Calculated properties

According to MACE-MPA-0 (machine-learned potential), Mo2As2P (space group Cm, monoclinic) has a unit cell volume (20 atoms) of 333.1 Å³ and a volume per atom of 16.66 Å³.

At the r2SCAN+rVV10 level, Ba2SeI2 (space group R-3m, rhombohedral) shows a unit cell volume (hexagonal axes) of 664.1 Å³ and a number of atoms in the cell of 15.

At the rev-vdW-DF2 level, SrPb5Te6 (space group C2/m, monoclinic) shows a unit cell volume of 870.3 Å³ and a number of atoms in the cell of 24.

At the MS-PBEl level, Nb2CoSi2 (space group Immm, orthorhombic) shows a unit cell volume of 140.1 Å³ and a number of atoms in the cell of 10.

According to optB86b-vdW, Cs2AgBiCl6 double perovskite (space group Fm-3m) has a unit cell volume (40 atoms) of 1242 Å³.

At the optB88-vdW level, HfIr3 (space group Pm-3m, cubic) shows a unit cell volume of 62.61 Å³, a number of formula units Z of 1 and a volume per atom of 15.65 Å³.

At the r2SCAN level, Ni2IrZn2 (space group C2/m, monoclinic) shows a unit cell volume of 123.0 Å³ and a number of formula units Z of 2.

At the r2SCAN+rVV10 level, GaAl3Te6 (space group Pm) shows a unit cell volume of 661.6 Å³ and a number of atoms in the cell of 20.

At the B1WC level, In3Al3Sb2As4 (space group P3m1, trigonal) shows a unit cell volume of 325.8 Å³ and a number of atoms in the cell of 12.

At the r2SCAN level, MgSi (space group Cmcm) shows a unit cell volume of 148.0 Å³, a number of formula units Z of 4 and a volume per atom of 18.50 Å³.

At the r2SCAN0 level, NaCa26O27 (space group Fm-3m, cubic) shows a unit cell volume of 2946 Å³, a number of atoms in the cell of 216 and a volume per atom of 13.64 Å³.

At the LDA level, BaZnCu2P2 (space group P-3m1, trigonal) shows a unit cell volume of 101.8 Å³, a number of formula units Z of 1 and a volume per atom of 16.97 Å³.